We ran r2SCAN+rVV10 on RbKIF2 (space group I4/mmm) and found that its energy above competing phases is 36 meV/atom. When AgIBr (space group P-1, No. 2) is calculated with vdW-DF3-opt2, the energy above competing phases is 35 meV/atom and the states at Fermi level is 0.59 per eV per atom. We ran DFT (r2SCAN) on Zr2Hg3Ge2Te2 (space group I4/mmm) and found that its energy above competing phases is 12 meV/atom and its states at Fermi level is 0.23 per eV per atom. We ran r2SCAN+rVV10 on Th2ReN3 (space group Immm, No. 71) and found that its energy above competing phases is 65 meV/atom. We ran DFT (r2SCAN) on AgAl (space group P213, No. 198) and found that its energy above competing phases is 61 meV/atom and its states at Fermi level is 0.17 per eV per atom. We ran r2SCAN+rVV10 on RaTaN2 (space group P4/nmm, No. 129) and found that its energy above competing phases is 85 meV/atom and its states at Fermi level is 0.34 per eV per atom. When Na2CdO2 (space group Pna21, No. 33) is calculated with hybrid DFT (HSE06), the energy above competing phases is 20 meV/atom. When Rb2NiMn2O6 (space group C2/m, No. 12) is calculated with DFT (r2SCAN), the energy above competing phases is 25 meV/atom. When Pb8BeMn8O11(BO3)7 (space group P1, No. 1) is calculated with r2SCAN+U, the energy above competing phases is 13 meV/atom. We ran hybrid DFT (HSE06) on CuMg4AsS3 (space group P3m1) and found that its energy above competing phases is 43 meV/atom. We ran r2SCAN+rVV10 on SrZnSnSe4 (space group Ama2, No. 40) and found that its energy above competing phases is 12 meV/atom. When LuCd2TaO6 (space group R3) is calculated with r2SCANh, the energy above competing phases is 27 meV/atom. We ran r2SCAN+rVV10 on Rb2Ge2O5 (space group R32, No. 155) and found that its energy above competing phases is 30 meV/atom. When VTcBr2Cl4 (space group C2, No. 5) is calculated with r2SCAN+U+rVV10, the energy above competing phases is -25 meV/atom. We ran r2SCAN+rVV10 on LiClO4·H2O (space group P1, No. 1) and found that its energy above competing phases is 58 meV/atom. We ran DFT (r2SCAN) on CaTi4CN4 (space group R-3m) and found that its energy above competing phases is 16 meV/atom and its states at Fermi level is 0.29 per eV per atom. When K2MnIrO6 (space group R3) is calculated with DFT (r2SCAN), the energy above competing phases is 62 meV/atom. We ran DFT (r2SCAN) on Mn2VF6 (space group P-31m) and found that its energy above competing phases is 38 meV/atom. When LuCuSn (space group F-43m, No. 216) is calculated with DFT (r2SCAN), the energy above competing phases is -113 meV/atom and the states at Fermi level is 0.14 per eV per atom. We ran r2SCANh on Ag3Al2Te4I (space group I-4m2, No. 119) and found that its energy above competing phases is 31 meV/atom. When CuPO2F2 (space group Cmcm) is calculated with r2SCAN+rVV10, the energy above competing phases is 55 meV/atom. When Ir4Zn3Ge (space group Im-3m) is calculated with DFT (r2SCAN), the energy above competing phases is 9 meV/atom and the states at Fermi level is 0.24 per eV per atom. We ran r2SCAN+rVV10 on Li3NbO4 (space group C2/m, No. 12) and found that its energy above competing phases is 26 meV/atom. We ran r2SCAN+rVV10 on MnNH (space group P4/nmm, No. 129) and found that its energy above competing phases is 84 meV/atom. We ran DFT (r2SCAN) on SrTa2O6 (space group P63/mcm, No. 193) and found that its energy above competing phases is 40 meV/atom. When SrLaCoO4 (space group C2/m, No. 12) is calculated with r2SCAN+U, the energy above competing phases is -31 meV/atom. We ran r2SCAN+rVV10 on CsBaBr3 (space group Cmcm) and found that its energy above competing phases is 60 meV/atom. When NaScTi2O6 (space group Pmn21, No. 31) is calculated with hybrid DFT (HSE06), the energy above competing phases is 35 meV/atom. When ordered Mg2.5Zn1.5Ta2O9 (space group P3, No. 143) is calculated with r2SCAN+rVV10, the energy above competing phases is 30 meV/atom and the cohesive energy is 6.12 eV/atom. We ran r2SCAN+rVV10 on CsHg2ScCl6 (space group I-4m2, No. 119) and found that its energy above competing phases is 220 meV/atom. We ran DFT (r2SCAN) on ordered Cs0.5Rb0.5MgH3 (space group Fm-3m, No. 225) and found that its energy above competing phases is 37 meV/atom. We ran DFT (r2SCAN) on Mn2N (space group P4/nmm) and found that its energy above competing phases is -2 meV/atom and its states at Fermi level is 0.30 per eV per atom.